formula	symmetry	system	theory	remark	result
CaBi2ZrO6	R3	-	r²SCAN	-	electron density of states mass 2.1 m_e; effective density of conduction states at 300 K 7.5e+19 per cm³; distance to the next conduction band 0.54 eV; hole mass 9.9 m_e; hole density of states mass 18 m_e; effective density of valence states at 300 K 1.9e+21 per cm³
neptunium tetrachloride (NpCl4)	I41/amd, tetragonal	-	r²SCAN+U	-	sizes of spin moments (with spin-orbit coupling, Np) 2.73 μB; net spin moment (with spin-orbit coupling) 2.86 μB per formula unit
monolayer SnSe2 on Ag(100)	-	-	r²SCAN+rVV10 with HSE06 band edges	this method failed a lab check: a barrier's change between two contacts, against spectra	electron barrier 0.017 eV; hole barrier 1.418 eV
CoRh3	Pm-3m	-	r²SCAN	-	plasma frequency 6.76 eV; rms Fermi velocity 4.78 ×10⁵ m/s; resistivity times mean free path 5.83 ×10⁻¹⁶ Ω m²; spin polarisation of current 3 %
Mn5Ga3	P4/mmm, tetragonal	-	r²SCAN	-	net magnetic moment 0.00 μB/atom
Sr3Au4In2	C2/m, monoclinic	-	r²SCAN	-	width of hyperbolic range 0.00 eV; mean interband ε2 from 800 to 2500 nm 33
Sn3SeTe2	I4/mmm, tetragonal	external pressure of 4 GPa	LDA	-	calculated band gap 0.00 eV
C14H24Cu2O22	P-1	-	r²SCAN+rVV10 shifted to the HSE06 gap	-	onset of direct absorption at 1 per μm 4.45 eV; calculated onset above band gap 0.03 eV; onset of direct absorption at 10 per μm 5.76 eV; direct absorption at 589 nm 0.00 per μm; efficiency of an ideal solar cell 0.5 μm thick by direct absorption 0.0 %
GaAl3P2As2	Pmm2, orthorhombic	-	rVV10	-	calculated band gap 1.46 eV
rhombohedral copper scandium oxide	-	Cu 2p core level, reference: copper, in space group 225	r²SCAN	-	binding energy from the valence band top 932.09 eV; binding energy shift -0.61 eV; initial state part of the shift -1.67 eV; screening part of the shift 1.06 eV
La3Gd5O12(011) surface	I212121, orthorhombic	outermost layer GdO2, subsurface O and 2 La, from the bulk band edges	HSE06	-	surface ionization energy 5.29 eV
Fe2PuI8	C2/m, monoclinic	-	r²SCAN+U+rVV10	-	largest spin moment within a sphere 4.50 μB